When CsInBr2 in Pmm2 is calculated with r²SCAN+rVV10, the cell volume is 142.2 Å³ and the number of atoms in the cell is 4.
When tetragonal Nb5Au in No. 123 is calculated with hybrid DFT (HSE06), the unit cell volume is 106.6 Å³ and the number of atoms in the cell is 6.
When tetragonal Au4Al3 in No. 139 is calculated with HISS, the cell volume (Z = 2) is 227.9 Å³.
We ran MACE-MPA-0 (machine-learned potential) on monoclinic FeCo2NiB4 in No. 6 and found that its conventional cell volume (8 atoms) is 62.37 Å³.